With r2SCAN+rVV10, we obtain for Cs8As2Te [Immm, orthorhombic] a number of electrons in occupied 5s states per Te atom of 1.8, a VBM-referenced center of mass of the occupied Te 5s partial DOS of -10.60 eV, a number of electrons in occupied 5p states per Te atom of 5.4 and a VBM-referenced center of mass of the occupied Te 5p partial DOS of -2.13 eV. Calculations on AgGd2KS4 [Cmcm, orthorhombic] with r2SCAN meta-GGA yield a Neel temperature of 6.1 K, a mean-field ordering temperature of 11 K, a Curie–Weiss temperature of -16 K, a spin wave (SW) bandwidth W_SW of 0.97 meV, a maximum magnon propagation speed of 0.48 km/s and a slowest spin-wave velocity v_sw of 0.13 km/s. With r2SCAN+rVV10, we obtain for NbOBr2Cl [C2] an electron mass 3° off the ab-plane normal of 4.5 m_0, an electron effective mass m_e* at 3° from a of 7.6 m_0 and an electron effective mass along [010] of 8.1 m_0. Calculations on ZnZrY [P4/nmm, tetragonal] with r2SCAN meta-GGA yield a formation energy of -0.18 eV/atom. Calculations on KSn4P3O12 [R3c, rhombohedral] with r2SCAN meta-GGA yield a number of electrons in occupied 3p states per K atom of 6.0, a VBM-referenced center of mass of the occupied K 3p partial DOS of -11.39 eV, a number of electrons in occupied 5s states per Sn atom of 1.6, a VBM-referenced center of mass of the occupied Sn 5s partial DOS of -3.36 eV, a number of electrons in occupied 5p states per Sn atom of 1.1 and a VBM-referenced center of mass of the occupied Sn 5p partial DOS of -2.96 eV. With DFT (PBEsol), we obtain for Ga3PBi2 [P4/mmm, tetragonal] an average DOS within approximately ±0.2 eV of the Fermi level of 0.465 states/eV per atom. Calculations on a (110) slab of InNa2 [C2221, orthorhombic] (Na termination above Na and Na) with r2SCAN meta-GGA yield a Δz of surface Na (positive away from the slab center) of -0.39 angstrom. Calculations on CsTiBr3 [C2/m] (at 300 K) with r2SCAN+U+rVV10 yield a median group velocity v_g of the heat carriers in the most thermally resistive direction of 1.2 km/s and a median τ of heat-carrying phonons along the direction of lowest κ of 4.8 ps. Calculations on Ga2ZnIr2NiHf3 [Amm2, orthorhombic] with r2SCAN meta-GGA yield a spectral reflectance R(λ) at 450 nm of 50 %, a spectral reflectance R(λ) at 550 nm of 50 %, a spectral reflectance R(λ) at 633 nm of 52 % and a spectral reflectance R(λ) at 650 nm of 52 %. Calculations on Ti9BaC6O6 [C2/m, monoclinic] with r2SCAN meta-GGA yield a formation energy of -2.04 eV/atom. Calculations on Zn3CaBa3 [Cmcm, orthorhombic] with r2SCAN meta-GGA yield an interband imaginary permittivity ε″ at 3 eV of 4.0 and an interband imaginary permittivity ε″ at 5 eV of 3.3. Calculations on CaGaP [Pnma] with r2SCAN meta-GGA yield a second-order elastic constant C11 of 97.5 GPa, a second-order elastic constant C12 of 22.1 GPa, a second-order elastic constant C13 of 43.8 GPa, a second-order elastic constant C22 of 116 GPa, a second-order elastic constant C23 of 40.8 GPa and a second-order elastic constant C33 of 101 GPa.